Computed values

Compound; Space group; Method; Result
monoclinic Ba2ZnAsN; No. 11; r2SCAN+rVV10; "Δa/a (%) per 1% ΔV/V 0.35; per cent change in b-axis length for a unit-cell volume change of 1 per cent 0.25; Δc/c (%) per 1% ΔV/V 0.44"
cubic Nb3Zn; No. 223; DFT (PBEsol); heat of formation 0.0 eV atom⁻¹